Calculated properties

Compound, Space group, Theory, Result
AsTe, Fm-3m, SevenNet-l3i5 (machine-learned potential), unit-cell volume (Z = 4) 209.2 Å³
W2InC, P63/mmc, DFT (PBEsol), cell volume V (Z = 2) 115.2 Å³
beta-sodium borohydride, P42/nmc, DFT (r2SCAN), conventional cell volume 107.0 Å³; number of formula units Z 2
K2CdSiS4, I-42m, DFT (PBEsol), unit cell volume (16 atoms) 375.0 Å³
Li3AgTe2, Pn-3m, r²SCAN+rVV10, volume of the unit cell 279.4 Å³; number of atoms in the cell 12
MgCdCu2, Fm-3m, DFT (r2SCAN), cell volume (16 atoms) 244.7 Å³
fcc calcium, -, PBEsol+D3(BJ), volume of the conventional unit cell 152.9 Å³; number of atoms in the cell 4
GeSiC2, P63mc, DFT (r2SCAN), cell volume (8 atoms) 89.51 Å³